Simulation summary

IrAsO4 (space group I41md); r2SCAN; 400–700 nm absorption cross section per volume of a sphere in water in the small-particle limit: 7.6 μm²/μm³; 700–1350 nm absorption cross section per volume of a sphere in water in the small-particle limit: 6.2 μm²/μm³